In₂PN [#160]
functional: GGA-PBEsol
cell volume per atom: 20.1 Å^3/atom